First-principles data

According to PET-MAD-S 1.6 (machine-learned potential), calcium silver phosphide (CaAgP) in P6$_3$/mmc has a cell volume of 125.0 Å³ and a number of atoms in the cell of 6.